Within r2SCAN+U+rVV10, CsRb2CoCl5 (I4/mcm) is found to have a ⟨q_Bader⟩(Cs) of 0.87 e, a ⟨q_Bader⟩(Rb) of 0.86 e, a ⟨q_Bader⟩(Co) of 1.20 e and a ⟨q_Bader⟩(Cl) of -0.76 e. W2O5 (P2/m) was studied in r2SCAN+U, where its ⟨q_Bader⟩(W) equals 2.90 e and its ⟨q_Bader⟩(O) equals -1.16 e. PdPt7Si2 (#139) was studied in DFT-r2SCAN, where its ⟨q_Bader⟩(Pd) equals 0.17 e, its ⟨q_Bader⟩(Pt) equals -0.53 e and its ⟨q_Bader⟩(Si) equals 1.77 e. Within DFT-r2SCAN, LaCoP2 (#129) is found to have a ⟨q_Bader⟩(La) of 1.54 e, a ⟨q_Bader⟩(Co) of 0.08 e and a ⟨q_Bader⟩(P) of -0.81 e.